Simulation summary

When Hf3Lu4O12 (P-1) is calculated with r2SCAN meta-GGA, the vibrational entropy S_vib at T = 50 K is 32 J/(mol K), the vibrational entropy S_vib at T = 100 K is 110 J/(mol K), the vibrational entropy S_vib at T = 200 K is 268 J/(mol K), the vibrational entropy S_vib at T = 298 K is 403 J/(mol K), the vibrational entropy S_vib at T = 600 K is 692 J/(mol K) and the vibrational entropy S_vib at T = 1000 K is 923 J/(mol K).